Calculated properties

Cr2Au2C (space group P-3m1) by r2SCAN → magnetic moment 0.00 μB/formula unit
FePd9In2 (space group P4/mmm, #123) by r2SCAN → magnetic moment 0.00 μB/formula unit
LaMn12B6 (space group C2/m, #12) by r2SCAN → magnetic moment 0.00 μB/formula unit
Sc5Ni2Ge (space group I4/mcm, #140) by r2SCAN → magnetic moment 0.00 μB/formula unit
NbCoAuZn (space group P4mm) by r2SCAN → magnetic moment 0.00 μB/formula unit
Tl2NiC2O6 (space group R-3, #148) by r2SCAN (remark: another spin order may be lower) → magnetic moment 2.00 μB/formula unit
Ba2Ta5Nb10O32 (space group R3, #146) by r2SCAN → magnetic moment 0.76 μB/formula unit
Ni2Pd6Te (space group I4/mmm) by PBEsol (remark: the magnetic order is undecided) → magnetic moment 2.40 μB/formula unit
In2Zr3S8Br2 (space group C2/m, #12) by r2SCAN+rVV10 → magnetic moment 0.00 μB/formula unit
GaCrF6 (space group R-3, #148) by r2SCAN+U → magnetic moment 3.00 μB/formula unit
Cs2KOsO6 (space group Pmn21) by r2SCAN (remark: the magnetic order is undecided) → magnetic moment 1.0 μB/formula unit
RbMgMnSb2 (space group P4_222, #93) by r2SCAN → magnetic moment 4.0 μB/formula unit
Ta2MoOs (space group Fm-3m, #225) by r2SCAN → magnetic moment 0.00 μB/formula unit
TiNb2O (space group P2_1/m, #11) by r2SCAN+rVV10 → magnetic moment 0.00 μB/formula unit
LiMgLa2Co2Si4 (space group C222, #21) by HSE06 (remark: another spin order may be lower) → magnetic moment 3.29 μB/formula unit
V7S8 (space group P3_121, #152) by r2SCAN → magnetic moment 1.00 μB/formula unit
LuSiO3 (space group P41212) by r2SCAN → magnetic moment 0.00 μB/formula unit
CuZr2O5 (space group P21/c) by r2SCAN → magnetic moment 0.00 μB/formula unit
LiPbPuBr6 (space group P-31c, #163) by r2SCAN+rVV10 → magnetic moment 5.00 μB/formula unit
CoPt2 (space group Cmcm, #63) by r2SCAN-L → magnetic moment 2.51 μB/formula unit
Ti4SnBi (space group C2/m) by r2SCAN → magnetic moment 1.3 μB/formula unit
Hf3TiFe2 (space group Amm2, #38) by rMS-RPBEl (remark: another spin order may be lower) → magnetic moment 1.10 μB/formula unit
SrMnBeAs2 (space group P4/nmm, #129) by r2SCAN+rVV10 → magnetic moment 0.00 μB/formula unit
Y2OS2 (space group P21/c) by r2SCAN → magnetic moment 0.00 μB/formula unit